MgB2F8 [C2/m]
functional: PBEsol+D3(BJ)
unit-cell volume (22 atoms): 242.4 Å³

Re4TcC3 [P63/mmc]
functional: DFT (r2SCAN)
unit-cell volume (Z = 2): 177.6 Å³
volume per atom: 11.10 Å³

Cs2NbSeBr5 [I4mm]
functional: r2SCAN+rVV10
unit-cell volume (18 atoms): 606.1 Å³

BeCdGe2P4 [I-4]
functional: hybrid DFT (HSE06)
unit-cell volume: 317.5 Å³
number of atoms in the cell: 16
volume per atom: 19.84 Å³